Computed values

PBEsol gives Mg4SrGe3 (P4/mmm) a unit-cell volume (Z = 1) of 178.6 Å³.

PET-MAD-S 1.6 (machine-learned potential) gives ScNbO4 (Cmc21) a unit-cell volume of 303.1 Å³ and a number of formula units Z of 4.

PBEsol predicts that AgCoBa2N2 (Pmmm) has a unit-cell volume of 117.5 Å³, a number of formula units Z of 1 and a volume per atom of 19.58 Å³.

r2SCAN predicts that MnRuNiGa (F-43m) has a unit-cell volume of 204.2 Å³, a number of formula units Z of 4 and a volume per atom of 12.76 Å³.